Within VASP (PBEsol), Cd-doped InP (2×10¹⁶ cm⁻³) under +0.6% strain is found to have a binding energy of 36.1 meV and a rms radius of 2.81 nm. Within r2SCAN, the LiGaO<sub>2</sub>(100) surface (space group Pna2<sub>1</sub>) (8.1 Å thin film) is found to have a mean distance to the nearest neighbour of 1.807 Å, a distance between the film's outermost nuclei of 6.297 Å and a shortest distance between two atoms of 1.762 Å. Within r2SCAN, CsGdZnTe<sub>3</sub> (space group Cmcm) is found to have a largest atomic moment of 7.02 μB, a magnetisation of 0.00 T and a lead of parallel spins over the best other order of -1 meV per magnetic atom. W<sub>2</sub>RuPt (space group Pmm2) was studied in PBE, where its formation energy equals -0.1 eV/atom. Within r2SCAN+rVV10, averaged at 300 K, GeSiCl (space group P-3m1) is found to have a mean hole mass of 0.54 mₑ. Co<sub>2</sub>ScSi<sub>2</sub> (space group I4/mmm) was studied in PET-OMAD-S (machine-learned potential) (remark: without LO-TO splitting), where its highest zone-center phonon frequency equals 493 cm-1. α-cristobalite SiO2 (space group P41212) was studied in LDA, where its calculated band gap equals 5.6 eV. In experiments on SiO2 (amorphous, fused silica), the band gap is 9.0 eV (298 K). Within r2SCAN, zeta-Fe<sub>2</sub>N is found to have a spin polarisation of a current along its best direction of 6 %, a largest altermagnetic splitting of 0.80 eV, a mean altermagnetic splitting of 0.127 eV and a lead of the best altermagnetic order over the best other of 16.9 meV per magnetic atom. beta-tin Si (space group I41/amd) was studied in PET-OMAD-S (machine-learned potential), where its elastic constant C44 equals 56.48 GPa, its Poisson's ratio (Hill average) equals 0.318, its longitudinal speed of sound in a polycrystal equals 7.474 km/s, its transverse speed of sound in a polycrystal equals 3.860 km/s and its elastic Debye temperature equals 521.2 K. When Si (Fd-3m) is measured, the Poisson's ratio is 0.223 (isotropic aggregate from single-crystal data), the longitudinal speed of sound is 8490 m/s (typical value) and the transverse speed of sound is 5.34 km/s. When Si (phase not stated) is measured, the Debye temperature is 645 K (listed as high-temperature value). Within PBE, tetragonal Ni₄Mn₈Y (space group I4/mmm, tetragonal) is found to have a lattice constant a of 8.513 Å and a lattice constant c of 4.787 Å. BaZnO<sub>2</sub> (space group P3<sub>1</sub>21) was studied in r2SCAN, where its bulk modulus equals 93 GPa. WIr2Ti (space group P4/mmm) was studied in PET-MAD-S 1.6 (machine-learned potential) (remark: without LO-TO splitting), where its highest zone-center phonon frequency equals 270 cm-1.